Computed values

MgPt2Zn2 (space group C2/m) by DFT (r2SCAN) → quadrupole coupling size (Zn) 5.99 MHz, highest NQR line (Zn) 1.80 MHz